RaBaO2 (Pmmn) by r2SCAN => magnetic moment 0.00 μB per formula unit
NdGaGe (P-6m2, hexagonal) by PBE (remark: not the ground state) => magnetic moment 3.56 μB per formula unit
HfW2O6 (Pbcn, orthorhombic) by r2SCAN => magnetic moment 0.00 μB per formula unit
CdSiI2F4 (I-4, tetragonal) by r2SCAN => magnetic moment 0.00 μB per formula unit
KMo2O5 (P2/m, monoclinic) by r2SCAN => magnetic moment 0.00 μB per formula unit
Ce4TeSe3Cl4 (I4mm, tetragonal) by PBEsol (remark: another spin order may be lower) => magnetic moment 3.88 μB per formula unit
MgIr8 (I4/mmm, tetragonal) by PBEsol => magnetic moment 0.00 μB per formula unit
Ba2HgS3 (Pnma, orthorhombic) by r²SCAN+rVV10 => magnetic moment 0.00 μB per formula unit